First-principles data

r2SCAN+rVV10 predicts that P6/mmm MgB2(0001) on P-3m1 Mg3Sb2(0001) has a shortest film–substrate distance of 2.22 angstrom. r2SCAN+rVV10 predicts that P21/c La2Si2O7(001) on P42/mnm GeO2(101) has a shortest film–substrate distance of 1.85 angstrom. r2SCAN+rVV10 gives an Ia$\bar{3}$d Y$_3$Al$_5$O$_{12}$(110)/F$\bar{4}$3m CdS(110) junction a shortest film–substrate distance of 2.09 angstrom. r2SCAN+rVV10 gives an Im$\bar{3}$m Nb(110)/R$\bar{3}$m Sb$_2$Te$_3$(0001) junction a shortest film–substrate distance of 2.74 angstrom and an interfacial dipole shift of 0.12 eV. r2SCAN+rVV10 gives a Fm$\bar{3}$m Cu(110)/F$\bar{4}$3m ScNiBi(110) junction a shortest film–substrate distance of 2.47 angstrom and an interfacial dipole shift of 0.589 eV. r2SCAN+rVV10 gives a Fm$\bar{3}$m Ir$_2$P(100)/I4/mmm HfH$_2$(101) junction a shortest film–substrate distance of 1.73 angstrom. r2SCAN+rVV10 predicts that a Cmcm VB(010)/R$\bar{3}$ Y$_6$WO$_{12}$(11$\bar{2}$0) junction has a shortest film–substrate distance of 1.80 angstrom and an interfacial dipole shift of 3.13 eV. r2SCAN+rVV10 predicts that Fm-3m PrH2(111) on I41/amd ZrSiO4(100) has a shortest film–substrate distance of 1.96 angstrom and an interfacial dipole shift of -0.32 eV. r2SCAN+rVV10 gives an I4/mmm TiAl$_3$(101)/Ia$\bar{3}$ La$_2$O$_3$(110) junction a shortest film–substrate distance of 1.76 angstrom and an interfacial dipole shift of 3.37 eV. r2SCAN+rVV10 gives a P$\bar{6}$m2 WN(0001)/Pnma YScO$_3$(110) junction a shortest film–substrate distance of 1.84 angstrom and an interfacial dipole shift of 3.34 eV. r2SCAN+rVV10 predicts that an I4$_1$/amd YSi$_2$(101)/I4$_1$/a CaWO$_4$(101) junction has a shortest film–substrate distance of 2.25 angstrom and an interfacial dipole shift of 0.85 eV. r2SCAN+rVV10 gives a P6/mmm YSi$_2$(11$\bar{2}$0)/P6$_3$/mmc MoTe$_2$(0001) junction a shortest film–substrate distance of 3.25 angstrom and an interfacial dipole shift of -0.32 eV. r2SCAN+rVV10 predicts that a Pm$\bar{3}$m LaMg(111)/Fm$\bar{3}$m HfO$_2$(111) junction has a shortest film–substrate distance of 2.02 angstrom and an interfacial dipole shift of -0.13 eV. r2SCAN+rVV10 predicts that an I4/mmm Bi$_2$O$_2$Se(103)/P4/nmm AgLaOS(001) junction has a shortest film–substrate distance of 2.40 angstrom. r2SCAN+rVV10 predicts that a P6$_3$/mmc Ti(0001)/P2$_1$ HfZrO$_4$(102) [ferroelectric hafnia (210)] junction has a shortest film–substrate distance of 2.04 angstrom and an interfacial dipole shift of 1.91 eV. r2SCAN+rVV10 predicts that a P$\bar{3}$m1 Tm$_2$O$_2$S(0001)/P4$_1$2$_1$2 SiO$_2$(101) junction has a shortest film–substrate distance of 1.62 angstrom and an interfacial dipole shift of -2.52 eV. r2SCAN+rVV10 predicts that a Pm$\bar{3}$m Ti$_3$AlC(100)/Fm$\bar{3}$m NaBr(100) junction has a shortest film–substrate distance of 2.82 angstrom and an interfacial dipole shift of 1.48 eV. r2SCAN+rVV10 predicts that a Cmc2$_1$ WP$_2$(021)/I$\bar{4}$2d ZnSiAs$_2$(100) junction has a shortest film–substrate distance of 2.21 angstrom and an interfacial dipole shift of 0.975 eV. r2SCAN+rVV10 predicts that a Fm$\bar{3}$m Al(110)/Cmc2$_1$ Sr$_2$Nb$_2$O$_7$(010) junction has a shortest film–substrate distance of 1.79 angstrom and an interfacial dipole shift of 0.738 eV. r2SCAN+rVV10 predicts that Pn-3m SiC2N4(111) on Fm-3m ZrO2(111) has a shortest film–substrate distance of 1.62 angstrom. r2SCAN+rVV10 predicts that I-42d CdSnP2(100) on F-43m InP(100), fit 2 has a shortest cross-interface distance d$_{min}$ of 2.49 angstrom. r2SCAN+rVV10 predicts that a Pm$\bar{3}$m ScAl$_3$(110)/I4/mmm Th$_2$N$_2$Te(103) junction has a shortest film–substrate distance of 1.96 angstrom and an interfacial dipole shift of 0.78 eV. r2SCAN+rVV10 predicts that a Fm$\bar{3}$m Cu(111)/R$\bar{3}$m RbNdS$_2$(0001) junction has a shortest film–substrate distance of 3.34 angstrom and an interfacial dipole shift of 2.87 eV. r2SCAN+rVV10 predicts that a Fm$\bar{3}$m TaC(100)/R$\bar{3}$m BaNiF$_6$(10$\bar{1}$0) junction has a shortest film–substrate distance of 1.91 angstrom and an interfacial dipole shift of -3.44 eV.